At the r2SCAN level, the random-alloy phase of Sr2Ru0.467Rh0.533O4 (#139) shows a ⟨dNN(Ru–O)⟩ of 1.96 Å and a ⟨dNN(Rh–O)⟩ of 2.02 Å.
At the r2SCAN+U level, the random-alloy phase of Mg1.75Ni0.25GeO4 (#227) shows a ⟨dNN(Ni–O)⟩ of 2.07 Å and a ⟨dNN(Mg–O)⟩ of 2.06 Å.
According to r2SCAN+rVV10, the random-alloy phase of Bi2Te2Se0.267S0.733 (#166) has a ⟨dNN(Bi–Se)⟩ of 3.07 Å and a ⟨dNN(Bi–S)⟩ of 3.02 Å.